First-principles data

Calculations on CsGa6 (Pm-3m) with DFT-LDA yield a cell volume V of 210.8 Å³ and a number of atoms in the cell of 7.
With r2SCAN meta-GGA, we obtain for orthorhombic B13CMn (Ima2) a cell volume V (60 atoms) of 448.8 Å³ and a volume per atom of 7.480 Å³.
Calculations on trigonal N3TiVZr (P3m1) with r2SCAN meta-GGA yield a cell volume V (Z = 1) of 60.49 Å³.
Calculations on tetragonal O2W (I4/m) with HSE06 hybrid DFT yield a cell volume V (24 atoms) of 288.0 Å³.
With MACE-MPA-0 (machine-learned potential), we obtain for tetragonal Ba2CuHgO4 (P4/mmm) a cell volume V of 152.0 Å³ and a number of atoms in the cell of 8.
Calculations on rhombohedral ordered In0.25Ga0.5Al0.25As (R3m) with r2SCAN+D3(BJ) yield a cell volume V (hexagonal axes) of 571.8 Å³ and a number of atoms in the cell of 24.
With r2SCAN+rVV10, we obtain for triclinic GaOPS3 (P1) a cell volume V of 122.4 Å³ and a number of formula units Z of 1.
With MACE-MPA-0+D3(BJ) (machine-learned potential), we obtain for hexagonal Al3As2Sb (P6_3mc) a cell volume V (12 atoms) of 294.5 Å³ and a volume per atom of 24.54 Å³.
With MACE-MPA-0 (machine-learned potential), we obtain for orthorhombic Hf2O12Pb4SnTi (Imm2) a cell volume V of 566.9 Å³ and a number of formula units Z of 2.
Calculations on monoclinic ScSeTe (Cm) with HSE06 hybrid DFT yield a cell volume V (Z = 4) of 334.7 Å³.
Calculations on SnPbZr2O6 (Pmm2) with DFT (PBE) yield a cell volume V of 149.1 Å³ and a number of atoms in the cell of 10.
Calculations on cubic MoRhZr2 (Fm-3m) with HSE06 hybrid DFT yield a cell volume V of 282.7 Å³ and a number of formula units Z of 4.